Computed values

| crystal | space group | case | method | remark | result |
|---|---|---|---|---|---|
| Mg1 Nb1 Pt2 | P4/mmm, No. 123 | (110) face, 10.1 Å film | WC | doubtful: it includes the strain energy of another functional's geometry | surface energy γ 2.11 J/m2 |
| Co2 Mn1 Pt8 | C2/m, No. 12 | - | DFT (r2SCAN) | - | theoretical band gap with SOC 0.00 eV |
| Se1 Te1 Zn2 | P-4m2, No. 115 | electron transport | PBEsol on HSE06 bands with spin–orbit coupling | - | 300 K drift mobility 920 cm²/Vs; weighted mobility (T = 300 K) 48 cm²/Vs; diffusion constant at 300 K 24 cm²/s; carrier momentum relaxation time τm at T = 300 K 79 fs; acoustic phonon contribution to resistivity (to the nearest 5%) 0.00; conductivity effective mass at 300 K 0.15 m_e |
| Br2 Cl4 K2 S1 | I4/m, No. 87 | - | hybrid DFT (HSE06) | - | theoretical smallest direct band-gap energy Eg,dir 2.73 eV; theoretical band gap with SOC 2.26 eV |
| Si | - | Zn–Cr complex (Zn_Si–Cr_i) | hybrid DFT (HSE06) | - | E_bind for Fermi energy at the valence band edge (energy released on pairing) 1.61 eV; E_bind for Fermi energy at mid-gap (energy released on pairing) 1.52 eV; E_bind for Fermi energy at the conduction band edge (energy released on pairing) 1.27 eV; E_bind for neutral defects (energy released on pairing) 2.34 eV |
| monoclinic CuAl(001)/tetragonal SrHCl(001) interface | - | - | r²SCAN+rVV10 | - | minimum interfacial distance 2.42 angstrom; interfacial dipole 0.66 eV |
| C6H8N4O4 | Cc, No. 9 | - | r²SCAN+rVV10 shifted to the HSE06 gap | - | static refractive index n(0) 1.74; high-frequency dielectric constant 3.04; refractive index at a wavelength of 589 nm 1.78; long-wavelength refractive-index anisotropy 0.270; birefringence at 589 nm 0.292; νd 28 |
| As1 Ce6 Mg23 | Fm-3m, No. 225 | - | DFT (r2SCAN) | - | plasma frequency ωp 1.97 eV; r.m.s. Fermi speed 2.46 ×10⁵ m/s; resistivity–mean free path product (ρλ) 36.5 ×10⁻¹⁶ Ω m²; current spin polarization -11 % |
| Cs4WS5 | P21/m | - | DFT (r2SCAN) | - | ρ 3.49 g cm⁻³; signed distance to the hull of all other phases (positive above) 46 meV atom⁻¹; cohesive energy Ec 3.72 eV atom⁻¹ |
| Cr1 O6 Pb2 U1 | C2/m, No. 12 | - | r²SCAN+U | - | E_hull 32 meV atom⁻¹; ρ 9.65 g cm⁻³ |
| Hf4Pd2AgAu5 | I4mm | I4mm order with 40% unlike pairs | MACE-MPA-0 (machine-learned potential) | - | formation energy per atom -0.62 eV atom⁻¹ |
| K4ScPu3O8 | R-3m | - | DFT (r2SCAN) | - | mh (∥ ab) 20 m_e; hole eff. mass (c direction) 18 m_e |
| YZr2NbO8 | I-4 | - | DFT (r2SCAN) | - | formation energy per atom -3.56 eV atom⁻¹ |
| H2 Se1 Zr1 | R3m, No. 160 | on the lattice of ZrSH2 | DFT-PBEsol | doubtful: the gap is so narrow that the bands may be crossed or inverted | theoretical smallest valence-to-conduction band gap at the same k-point 0.216 eV |
| Cu1 Pt9 Zr2 | P4/mmm, No. 123 | - | DFT (r2SCAN) | - | plasma frequency ωp 4.03 eV; r.m.s. Fermi speed 3.60 ×10⁵ m/s; resistivity–mean free path product (ρλ) 11.9 ×10⁻¹⁶ Ω m²; minimum plasma frequency 3.46 eV; plasma frequency along the direction where it is highest 4.29 eV; ρ0λ along the best axis 10.4 ×10⁻¹⁶ Ω m² |
| As2 K1 O7 Rh1 | P-1, No. 2 | - | DFT (r2SCAN) | - | theoretical energy band gap 1.87 eV |
| B2 PdIn | - | +1% biaxial strain in the (111) plane | hybrid DFT (HSE06) | - | frequency of the lowest Γ-point optical mode (negative values denote imaginary frequencies) 128.3 cm^-1 |
| Cd1 Sc2 Zr2 | I4/mmm, No. 139 | - | hybrid DFT (HSE06) | - | theoretical energy band gap 0.00 eV |
| Ca2 N2 O11 Ti6 | Cm, No. 8 | - | r²SCAN shifted to the HSE06 gap | - | photon energy at which the direct absorption coefficient reaches 1 μm⁻¹ 3.95 eV; theoretical absorption onset energy minus bandgap 0.57 eV; photon energy at which the direct absorption coefficient reaches 10 μm⁻¹ 4.21 eV; absorption coefficient at 589 nm from direct transitions 0.00 per μm; ideal solar cell efficiency η (thickness L = 0.5 μm, direct absorption) 0.2 % |
| O8 Ta2 Zn3 | C2/c, No. 15 | electron transport | r²SCAN with spin–orbit coupling | - | maximum S²σ/τ at 300 K for abs(S) ≥ 100 μV/K 4.1 ×10¹⁰ W/(m K² s) |
| Ba1 In1 Mg2 Pt1 | I4mm, No. 107 | - | DFT (r2SCAN) | - | average Bader volume of Ba 27.8 Å^3; average Bader volume of Mg 8.9 Å^3; average Bader volume of Pt 42.9 Å^3; average Bader volume of In 42.7 Å^3 |
| Mg1 Sb2 Sr2 | Cmc21, No. 36 | (010) face, 8.8 Å film | DFT (r2SCAN) | - | E_vac − E_VBM 3.23 eV |
| PtSe2/WSi2N4 vdW heterojunction | - | - | r²SCAN+rVV10 with HSE06 band edges | this method failed a lab check: barrier for holes | valence band offset ΔEv (positive if lower in PtSe2) 0.126 eV |
| Ga3 Si4 Sr2 | C2/m, No. 12 | - | the learned potential PET-MAD, at its own relaxed structure and not DFT's | - | MLIP-relaxed volume 22.08 Å³ per atom; MLFF-predicted E_form after MLFF relaxation -0.244 eV atom⁻¹; ΔE_MLIP vs. competing phases (all phases MLIP-relaxed) 168 meV atom⁻¹ |